[Tsu-Esaki tunnelling with the PBEsol/HSE06 barrier and PBEsol band mass] HKMG stack (HfN gate, 2.4 nm HfO2 HK, 0.5 nm SiO2 IL, O plane containing 3 C): decimal logarithm of the gate-oxide leakage current density = -5.16 A/cm²